TlI (Fm-3m) by PBEsol → unit cell volume (Z = 4) 324.3 Å³
Pb5Se2Te3 (I4/mmm) by LDA → unit cell volume 602.8 Å³, number of atoms in the cell 20, volume per atom 30.14 Å³
AlInTe2 (Cm) by r2SCAN → unit cell volume 229.4 Å³, number of formula units Z 2, volume per atom 28.67 Å³
ZnBeS₂ (P-4m2) by r2SCAN → unit cell volume (4 atoms) 67.56 Å³